DFT results

We ran Boltzmann equation in r2SCAN+U, with Cu's mass set to 8 on tetragonal CuCr2O4 (space group I41/amd, no. 141) (temperature: 300, mass of: Cu, mass: 8.0) and found that its mean width of the phonons, as a share of their frequency, at 300 K by the Boltzmann equation in r2SCAN+U, with one element's mass changed is 2.05 %, its share of the lattice thermal conductivity that is tunnelling between modes at 300 K by the Boltzmann equation in r2SCAN+U, with one element's mass changed is 4.00 %, its share of the heat-carrying phonons' scattering that is by four-phonon collisions at 300 K by the Boltzmann equation in r2SCAN+U, with one element's mass changed is 7.4 % and its free path beyond which half of the heat is carried at 300 K by the Boltzmann equation in r2SCAN+U, with one element's mass changed is 82.0 nm.